DFT results

| Crystal | Symmetry | Method | Result |
|---|---|---|---|
| C1 K1 N3 O2 | P2$_1$/c | r²SCAN | second-order elastic constant C$_{46}$ 1.7 GPa |
| ordered CdSe$_{0.8}$S$_{0.2}$ | P3m1 | r2SCAN+rVV10 | second-order elastic constant C$_{11}$ 75.3 GPa; second-order elastic constant C$_{12}$ 48.3 GPa; second-order elastic constant C$_{13}$ 41.5 GPa; second-order elastic constant C$_{33}$ 85.5 GPa; second-order elastic constant C$_{44}$ 12.3 GPa; second-order elastic constant C$_{14}$ -0.3 GPa |
| Ge1 Hf1 Nb2 | Cmcm | r²SCAN | second-order elastic constant C$_{44}$ 66.5 GPa; second-order elastic constant C$_{55}$ 108 GPa; second-order elastic constant C$_{66}$ 65.8 GPa |
| Ge1 Nb1 Rh1 | F-43m | r²SCAN | second-order elastic constant C$_{11}$ 265 GPa; second-order elastic constant C$_{12}$ 152 GPa; second-order elastic constant C$_{44}$ 94.7 GPa |
| C1 La2 Si2 W2 | C2/m | r²SCAN | second-order elastic constant C$_{44}$ 97.8 GPa; second-order elastic constant C$_{55}$ 56.1 GPa; second-order elastic constant C$_{66}$ 75.9 GPa; second-order elastic constant C$_{15}$ 10.2 GPa; second-order elastic constant C$_{25}$ -13.5 GPa; second-order elastic constant C$_{35}$ -24.1 GPa |
| hafnium triselenide | P2$_1$/m | r2SCAN+rVV10 | second-order elastic constant C$_{44}$ 19.1 GPa; second-order elastic constant C$_{55}$ 9.5 GPa; second-order elastic constant C$_{66}$ 30.7 GPa; second-order elastic constant C$_{15}$ -0.6 GPa; second-order elastic constant C$_{25}$ 0.2 GPa; second-order elastic constant C$_{35}$ 1.0 GPa |
| S1 Se1 Si1 | C2/m | r2SCAN+rVV10 | second-order elastic constant C$_{11}$ 19.0 GPa; second-order elastic constant C$_{12}$ 1.8 GPa; second-order elastic constant C$_{13}$ 5.8 GPa; second-order elastic constant C$_{22}$ 116 GPa; second-order elastic constant C$_{23}$ 2.7 GPa; second-order elastic constant C$_{33}$ 20.7 GPa |
| C$_3$H$_4$CdIN$_3$S | P2$_1$/c | r2SCAN+rVV10 | second-order elastic constant C$_{11}$ 29.1 GPa; second-order elastic constant C$_{12}$ 9.2 GPa; second-order elastic constant C$_{13}$ 7.5 GPa; second-order elastic constant C$_{22}$ 14.7 GPa; second-order elastic constant C$_{23}$ 8.8 GPa; second-order elastic constant C$_{33}$ 18.2 GPa |
| Bi1 Sc4 Se2 | Cmcm | r²SCAN | second-order elastic constant C$_{11}$ 128 GPa; second-order elastic constant C$_{12}$ 60.7 GPa; second-order elastic constant C$_{13}$ 49.9 GPa; second-order elastic constant C$_{22}$ 99.1 GPa; second-order elastic constant C$_{23}$ 67.5 GPa; second-order elastic constant C$_{33}$ 119 GPa |
| Ag2 Ni2 O6 Rh1 | C2/m | r2SCAN+U | second-order elastic constant C$_{44}$ 5.5 GPa; second-order elastic constant C$_{55}$ 5.3 GPa; second-order elastic constant C$_{66}$ 61.1 GPa; second-order elastic constant C$_{15}$ 0.3 GPa; second-order elastic constant C$_{25}$ 4.5 GPa; second-order elastic constant C$_{35}$ 15.4 GPa |
| Au3 Pt5 | Cmmm | r²SCAN | second-order elastic constant C$_{11}$ 259 GPa; second-order elastic constant C$_{12}$ 193 GPa; second-order elastic constant C$_{13}$ 201 GPa; second-order elastic constant C$_{22}$ 256 GPa; second-order elastic constant C$_{23}$ 214 GPa; second-order elastic constant C$_{33}$ 256 GPa |
| Ba1 Bi2 Pd1 | Cmcm | r2SCAN+rVV10 | second-order elastic constant C$_{11}$ 71.9 GPa; second-order elastic constant C$_{12}$ 39.7 GPa; second-order elastic constant C$_{13}$ 37.9 GPa; second-order elastic constant C$_{22}$ 89.5 GPa; second-order elastic constant C$_{23}$ 48.1 GPa; second-order elastic constant C$_{33}$ 92.4 GPa |
| Ag1 S4 Ti1 Zr1 | Imm2 | r²SCAN | second-order elastic constant C$_{11}$ 108 GPa; second-order elastic constant C$_{12}$ 54.1 GPa; second-order elastic constant C$_{13}$ 61.6 GPa; second-order elastic constant C$_{22}$ 137 GPa; second-order elastic constant C$_{23}$ 71.9 GPa; second-order elastic constant C$_{33}$ 95.2 GPa |
| double perovskite La$_2$NiPtO$_6$ | - | r2SCAN+U | second-order elastic constant C$_{46}$ 5.7 GPa |
| Cu1 In1 Pt1 | P4/nmm | r²SCAN | second-order elastic constant C$_{11}$ 161 GPa; second-order elastic constant C$_{12}$ 136 GPa; second-order elastic constant C$_{13}$ 119 GPa; second-order elastic constant C$_{33}$ 179 GPa; second-order elastic constant C$_{44}$ 19.8 GPa; second-order elastic constant C$_{66}$ 46.5 GPa |
| YBiI6 | C2 | r2SCAN+rVV10 | second-order elastic constant C$_{46}$ -0.6 GPa |